* CsBi4Se7 (C2/m, #12): r2SCAN cell volume (48 atoms) 1666 Å³, volume per atom 34.70 Å³